formula; symmetry; functional; result
strontium lanthanum nickel oxide SrLaNiO4; Cmcm; DFT-r2SCAN; "cell volume (Z = 4) 359.9 Å³; volume per atom 12.85 Å³"
Ca3Ag2Al7; R-3m; DFT-PBEsol; unit-cell volume (hexagonal axes, Z = 3) 717.3 Å³
hafnium tin fluoride HfSnF8; Cmmm; DFT-r2SCAN; conventional cell volume (20 atoms) 262.2 Å³
full-Heusler TiRu2Ge; -; PET-MAD-S 1.6 (machine-learned potential); "cell volume 221.2 Å³; number of atoms in the cell 16"
Na2TlSbO4; I-42m; DFT-r2SCAN; volume of the conventional unit cell (Z = 2) 267.2 Å³
Ni3Sn intermetallic; Pmmn; MACE-MPA-0 (machine-learned potential); "unit cell volume 103.5 Å³; number of atoms in the cell 8; volume per atom 12.93 Å³"
TaGaC; P3m1; DFT-r2SCAN; cell volume (78 atoms) 1041 Å³
BaNi2TeO6; P312; r2SCAN+U; "unit cell volume (10 atoms) 146.6 Å³; volume per atom 14.66 Å³"